{"formula": "rhombohedral ScInF6", "sg": "#148", "xc": "r2SCAN, quasi-harmonic to first order, at constant pressure, with the electrons' part, if any", "CP (r²SCAN, T = 300 K) [J/(mol K)]": 171.2}
{"formula": "MgPd3", "sg": "Fm-3m", "xc": "DFT-r2SCAN", "energy above hull (E_hull) [meV per atom]": 43, "cohesion energy [eV/atom]": 3.93, "total DOS at the Fermi energy [per eV per atom]": 0.27, "bare Sommerfeld coefficient [mJ/(mol K²)]": 2.52, "calculated density [g/cc]": 9.30}
{"formula": "tetragonal Pd4Zn2GaGe", "sg": "#123", "xc": "DFT-r2SCAN", "energy above hull (E_hull) [meV per atom]": 76, "cohesion energy [eV/atom]": 3.75, "total DOS at the Fermi energy [per eV per atom]": 0.40, "bare Sommerfeld coefficient [mJ/(mol K²)]": 7.44, "calculated density [g/cc]": 10.12}
{"formula": "orthorhombic V12Rh3Pt", "sg": "#47", "xc": "DFT-r2SCAN", "energy above hull (E_hull) [meV per atom]": 2, "cohesion energy [eV/atom]": 5.27, "total DOS at the Fermi energy [per eV per atom]": 0.72, "bare Sommerfeld coefficient [mJ/(mol K²)]": 27.0, "calculated density [g/cc]": 8.61, "DFT+SOC formation energy [eV/atom]": -0.399}
{"formula": "orthorhombic RuCo2GeSi2", "sg": "#38", "case": "+2% axial strain along [001] at fixed cross-section", "xc": "PBEsol+DMFT", "Sommerfeld coefficient [mJ/(mol K²)]": 19.086}
{"formula": "monoclinic ZrAu3Zn", "sg": "#12", "xc": "DFT-r2SCAN", "energy above hull (E_hull) [meV per atom]": 13, "cohesion energy [eV/atom]": 3.95, "total DOS at the Fermi energy [per eV per atom]": 0.25, "bare Sommerfeld coefficient [mJ/(mol K²)]": 2.90, "calculated density [g/cc]": 14.04, "DFT+SOC formation energy [eV/atom]": -0.485}
{"formula": "rhombohedral Ti3VTe6", "sg": "#148", "xc": "r2SCAN+rVV10", "energy above hull (E_hull) [meV per atom]": 4, "cohesion energy [eV/atom]": 4.29, "total DOS at the Fermi energy [per eV per atom]": 0.35, "bare Sommerfeld coefficient [mJ/(mol K²)]": 8.1, "calculated density [g/cc]": 6.28, "DFT+SOC formation energy [eV/atom]": -0.811}
{"formula": "triclinic La4Ru2Ag", "sg": "#1", "xc": "DFT-r2SCAN", "energy above hull (E_hull) [meV per atom]": 61, "cohesion energy [eV/atom]": 4.70, "total DOS at the Fermi energy [per eV per atom]": 0.75, "bare Sommerfeld coefficient [mJ/(mol K²)]": 12.46, "calculated density [g/cc]": 7.31}
{"formula": "V2AlC", "sg": "R-3m", "case": "on the lattice of Ti2AlC", "xc": "PBEsol+DMFT", "Sommerfeld coefficient [mJ/(mol K²)]": 9.912, "observed": "unstrained V2AlC (MAX phase, P63/mmc): Sommerfeld coefficient 9.08 mJ/(mol K²) (low-temperature heat capacity)"}
{"formula": "Ta2CrCo3", "sg": "R-3m", "xc": "DFT-r2SCAN", "energy above hull (E_hull) [meV per atom]": 80, "cohesion energy [eV/atom]": 5.65, "total DOS at the Fermi energy [per eV per atom]": 0.82, "bare Sommerfeld coefficient [mJ/(mol K²)]": 11.64, "calculated density [g/cc]": 12.46, "DFT+SOC formation energy [eV/atom]": -0.063}
{"formula": "triclinic Au2RuF8", "sg": "#2", "xc": "r2SCAN+rVV10", "energy above hull (E_hull) [meV per atom]": 47, "cohesion energy [eV/atom]": 3.39, "total DOS at the Fermi energy [per eV per atom]": 0.12, "bare Sommerfeld coefficient [mJ/(mol K²)]": 3.2, "calculated density [g/cc]": 6.84, "DFT+SOC formation energy [eV/atom]": -1.443}
{"formula": "NiPd5Al6", "sg": "Immm", "xc": "DFT-r2SCAN", "energy above hull (E_hull) [meV per atom]": 42, "cohesion energy [eV/atom]": 4.73, "total DOS at the Fermi energy [per eV per atom]": 0.32, "bare Sommerfeld coefficient [mJ/(mol K²)]": 8.9, "calculated density [g/cc]": 7.54}
{"formula": "tetragonal La5ZnSn2", "sg": "#140", "xc": "DFT-r2SCAN", "energy above hull (E_hull) [meV per atom]": 83, "cohesion energy [eV/atom]": 4.02, "total DOS at the Fermi energy [per eV per atom]": 0.84, "bare Sommerfeld coefficient [mJ/(mol K²)]": 15.84, "calculated density [g/cc]": 6.57, "DFT+SOC formation energy [eV/atom]": -0.561}
{"formula": "triclinic W2MoCrC3N", "sg": "#1", "xc": "PBEsol+DMFT", "Sommerfeld coefficient [mJ/(mol K²)]": 4.600}
{"formula": "rhombohedral Cu4Cd2Zn", "sg": "#148", "xc": "a learned potential, quasi-harmonic to first order, at constant pressure, without any electrons' part, on a structure that the potential relaxed and DFT didn't", "heat capacity at constant pressure at 300 K by a learned potential [J/(mol K)]": 174.3}
{"formula": "tetragonal FeZr2Ga2", "sg": "#127", "case": "keeping the FeTi2Ga2 lattice", "xc": "PBEsol+DMFT", "Sommerfeld coefficient [mJ/(mol K²)]": 14.720}
{"formula": "alpha-Cr", "xc": "PBEsol+DMFT", "Sommerfeld coefficient [mJ/(mol K²)]": 1.907, "observed": "Sommerfeld coefficient 1.4 mJ/(mol K²) (bcc)"}
{"formula": "cubic WCo7", "sg": "#225", "case": "+2% (001) biaxial strain", "xc": "PBEsol+DMFT", "Sommerfeld coefficient [mJ/(mol K²)]": 74.624}
{"formula": "Hf4BSe5", "sg": "C2/m", "xc": "DFT-r2SCAN", "energy above hull (E_hull) [meV per atom]": 39, "cohesion energy [eV/atom]": 5.80, "total DOS at the Fermi energy [per eV per atom]": 0.25, "bare Sommerfeld coefficient [mJ/(mol K²)]": 5.9, "calculated density [g/cc]": 8.67, "DFT+SOC formation energy [eV/atom]": -1.367}
{"formula": "tetragonal Y2ScSn2", "sg": "#127", "xc": "DFT-r2SCAN", "energy above hull (E_hull) [meV per atom]": 61, "cohesion energy [eV/atom]": 4.55, "total DOS at the Fermi energy [per eV per atom]": 0.75, "bare Sommerfeld coefficient [mJ/(mol K²)]": 8.85, "calculated density [g/cc]": 5.68, "DFT+SOC formation energy [eV/atom]": -0.793}
{"formula": "hexagonal Ca2Ag7In12", "sg": "#174", "xc": "DFT-r2SCAN", "energy above hull (E_hull) [meV per atom]": 53, "cohesion energy [eV/atom]": 2.69, "total DOS at the Fermi energy [per eV per atom]": 0.36, "bare Sommerfeld coefficient [mJ/(mol K²)]": 17.8, "calculated density [g/cc]": 7.52}
{"formula": "tetragonal Y2Sc3", "sg": "#139", "xc": "DFT-r2SCAN", "energy above hull (E_hull) [meV per atom]": 79, "cohesion energy [eV/atom]": 3.99, "total DOS at the Fermi energy [per eV per atom]": 0.89, "bare Sommerfeld coefficient [mJ/(mol K²)]": 10.50, "calculated density [g/cc]": 3.62}
{"formula": "tetragonal Sc2ZrTiCo4", "sg": "#123", "xc": "PBEsol+DMFT", "Sommerfeld coefficient [mJ/(mol K²)]": 31.976}
{"formula": "monoclinic RhPtZn4", "sg": "#12", "xc": "DFT-r2SCAN", "energy above hull (E_hull) [meV per atom]": 44, "cohesion energy [eV/atom]": 3.27, "total DOS at the Fermi energy [per eV per atom]": 0.28, "bare Sommerfeld coefficient [mJ/(mol K²)]": 3.96, "calculated density [g/cc]": 11.21, "DFT+SOC formation energy [eV/atom]": -0.420}
{"formula": "HfTiVS6", "sg": "P312", "xc": "PBEsol+DMFT", "Sommerfeld coefficient [mJ/(mol K²)]": 37.404}
{"formula": "CuAuBi", "sg": "P-3m1", "xc": "r2SCAN+rVV10", "energy above hull (E_hull) [meV per atom]": 84, "cohesion energy [eV/atom]": 3.45, "total DOS at the Fermi energy [per eV per atom]": 0.31, "bare Sommerfeld coefficient [mJ/(mol K²)]": 2.22, "calculated density [g/cc]": 12.61, "DFT+SOC formation energy [eV/atom]": 0.053}
{"formula": "HfFe", "sg": "Pm-3m", "xc": "DFT-r2SCAN", "energy above hull (E_hull) [meV per atom]": 61, "cohesion energy [eV/atom]": 5.64, "total DOS at the Fermi energy [per eV per atom]": 0.34, "bare Sommerfeld coefficient [mJ/(mol K²)]": 1.60, "calculated density [g/cc]": 12.66, "DFT+SOC formation energy [eV/atom]": -0.144}
{"formula": "orthorhombic Ba5PtAg2O", "sg": "#36", "xc": "DFT-r2SCAN", "energy above hull (E_hull) [meV per atom]": 52, "cohesion energy [eV/atom]": 3.64, "total DOS at the Fermi energy [per eV per atom]": 0.53, "bare Sommerfeld coefficient [mJ/(mol K²)]": 11.25, "calculated density [g/cc]": 5.58, "DFT+SOC formation energy [eV/atom]": -0.905}
{"formula": "hexagonal Eu7Au3", "sg": "#186", "xc": "DFT-r2SCAN", "energy above hull (E_hull) [meV per atom]": 7, "cohesion energy [eV/atom]": 3.13, "total DOS at the Fermi energy [per eV per atom]": 1.09, "bare Sommerfeld coefficient [mJ/(mol K²)]": 25.6, "calculated density [g/cc]": 8.34, "DFT+SOC formation energy [eV/atom]": -0.587}
{"formula": "orthorhombic IrPt2Zn3", "sg": "#65", "xc": "DFT-r2SCAN", "energy above hull (E_hull) [meV per atom]": 13, "cohesion energy [eV/atom]": 4.31, "total DOS at the Fermi energy [per eV per atom]": 0.16, "bare Sommerfeld coefficient [mJ/(mol K²)]": 2.28, "calculated density [g/cc]": 15.54, "DFT+SOC formation energy [eV/atom]": -0.460}
{"formula": "La4Ru4Si3Ge", "sg": "I4mm", "case": "at 1.5 GPa", "xc": "PBEsol+DMFT", "Sommerfeld coefficient [mJ/(mol K²)]": 22.55}
{"formula": "1T-VTe2", "sg": "P-3m1", "xc": "PBEsol+DMFT", "Sommerfeld coefficient [mJ/(mol K²)]": 14.529}